## Hf2N2S (P-3m1)
r2SCAN results
ion-clamped dielectric constant: 7.92
lattice contribution to the static dielectric constant: 14.8
optical refractive index: 2.81
Δn: 0.023
sub-gap reflectivity R: 0.226
electronic part of the polarisability (αel): 11.9 Å³ per formula unit

## AgAlBa₂S₄ (No. 14), T/K = 300
r²SCAN+rVV10 results
a-axis lattice thermal conductivity of a single 100 nm grain: 0.77 W/m·K
intragranular κ_lat along the b axis (grain size 100 nm): 0.59 W/m·K
phonon thermal conductivity in the c direction inside one 100 nm grain: 0.67 W/m·K